With r²SCAN, we obtain for Sr2MgZn3 (space group Imm2) (remark: metallic, and in good metals electrons carry most of the heat) a K/μ of 2.63, a speed of sound (longitudinal) of 3.56 km/s, a S-wave velocity V_S of 1.79 km/s, an average sound speed v_avg of 2.01 km/s, a Θ_D of 198 K and a glass limit of κ_lat of 0.44 W/(m K).